Calculated properties

Ba$_{2}$InGaO$_{5}$ (Imma), v$_{In}$ center / HSE06 hybrid DFT / (0/−) thermodynamic transition level above the valence band edge 0.85 eV / (0/−) thermodynamic transition level below the conduction band edge 2.06 eV / (−/3−) thermodynamic transition level above the valence band edge 0.92 eV / (−/3−) thermodynamic transition level below the conduction band edge 1.99 eV
V$_{4}$AuGaC$_{2}$ (P$\bar{6}$m2) / r2SCAN meta-GGA / imaginary part of the interband dielectric function at 3 eV 15 / imaginary part of the interband dielectric function at 5 eV 11
Ni$_{7}$Pt$_{5}$ (C2/m) / r2SCAN meta-GGA / Fermi-level DOS projected onto Ni 3d orbitals (per eV per Ni atom) 0.94 / Fermi-level DOS projected onto Pt 5d orbitals (per eV per Pt atom) 0.47
Ti2HfVN4 (R3m), +1.5% biaxial strain in the (0001) plane / r2SCAN meta-GGA / V/N 10 Å³/atom
Li$_{3}$Sr$_{2}$AgTe$_{4}$ (P$\bar{3}$m1) / HSE06 hybrid DFT / calculated band-gap energy 2.6 eV
Fe$_{2}$P$_{2}$O$_{7}$·2H$_{2}$O (P2$_{1}$/c) / HSE06 hybrid DFT / calculated band-gap energy 4.1 eV
Ruddlesden–Popper SrPr$_{2}$Al$_{2}$O$_{7}$, (001) surface plane, against: Si / band alignment in G0W0 (on r2SCAN's bands) (remark: 4f levels left out) / surface G0W0 ionization potential 5.80 eV / surface EA (G0W0) 0.35 eV / CBO vs Si (G0W0, most stable face) 4.27 eV / G₀W₀ hole barrier Φ$_{h}$ from Si at the lowest-energy surface -0.13 eV / lowest carrier injection barrier from silicon in single-shot GW -0.13 eV
C$_{8}$H$_{6}$Te$_{2}$ (P2$_{1}$/c), at p = 1 GPa / HSE06+D3 / longest H bond length in the first coordination shell 1.087 Å / volumetric change -8.861 %
LaLuSbTe (R3m) / r2SCAN+SOC / V/N 31 Å³/atom
CaAuIn (Pnma), (100) surface plane, film thickness 3.6 Å / HSE12 (remark: doubtful) / density of states N(E) averaged over approximately E$_{F}$ ± 0.2 eV 0.372 states/eV per atom
CsCl-type EuCd / r2SCAN meta-GGA / unscreened intraband plasma energy 3.84 eV / position of the lowest plasmon resonance 6.40 eV / plasmonic figure of merit −ε′/ε″ at 633 nm 0.19 / solar absorptance α$_{s}$ (opaque) 42 % / luminous transmittance of a 10 nm thick film 39 % / mean imaginary part of the interband dielectric function from 800 to 2500 nm 33
Ta$_{2}$V$_{3}$Al (R$\bar{3}$m) / r2SCAN meta-GGA / ħω_p 3.89 eV / √⟨v_F²⟩ 3.09 ×10⁵ m/s / ρλ 10.5 ×10⁻¹⁶ Ω m² / ħω_p,min 3.86 eV / plasma frequency along the direction where it is highest 3.90 eV / ρ$_{0λ}$ along the best axis 10.2 ×10⁻¹⁶ Ω m²
Ba$_{2}$Y$_{2}$O$_{5}$ (C2/m) / r2SCAN meta-GGA / calculated minimum direct energy gap 3.50 eV
SrCaCr(PO4)2 (P-1) / r2SCAN+U / maximum integrated spin magnetization within an atomic sphere 2.99 μ_B
Ba2Ag (I4/mmm) / r2SCAN+D4 / E$_{form}$ -0.1 eV atom⁻¹
Ba3Ta4O12 (Im-3m), neutral O vacancy, O-rich / r2SCAN meta-GGA / unrelaxed formation energy E$_{f}$ 7.19 eV / change in net magnetic moment 0.0 μ_B
B27 iron monoboride, v$_{B}$[0] center, B-rich chemical potentials / r2SCAN meta-GGA / unrelaxed formation energy E$_{f}$ 1.01 eV / change in net magnetic moment 0.1 μ_B
MoPd12Al3 (P4/mmm) / r2SCAN meta-GGA / Fermi-level DOS projected onto Mo 4d orbitals (per eV per Mo atom) 1.51 / Fermi-level DOS projected onto Pd 4d orbitals (per eV per Pd atom) 0.46 / Fermi-level DOS projected onto Al 3p orbitals (per eV per Al atom) 0.17
RuRhInSn (F$\bar{4}$3m) / rev-vdW-DF2 / E$_{form}$ -0.2 eV atom⁻¹
GaNb$_{3}$(PO$_{4}$)$_{6}$ (R3), 300 K / r2SCAN meta-GGA / C$_{V}$ per unit volume 1.91 MJ/(m³ K)
KNaZnSe$_{2}$ (C2/c), (001) surface plane, film thickness 5.4 Å / r2SCAN+D3(BJ) / surface IP 4.8 eV
AgScSnSeS$_{2}$ (Cmcm) / r2SCAN meta-GGA / energy above hull (E$_{hull}$) 88 meV/atom / cohesive energy (E$_{coh}$) 4.12 eV atom⁻¹ / density ρ 4.93 g/cm³ / formation energy with SOC -1.019 eV atom⁻¹
Fe$_{2}$AgAl$_{3}$ (P4/mmm) / HSE06 hybrid DFT (remark: doubtful: it includes the strain energy of another functional's geometry) / E$_{form}$ 0.1 eV atom⁻¹
CaHf2Ir2 (I4/mmm) / r2SCAN meta-GGA / E$_{form}$ -0.8 eV atom⁻¹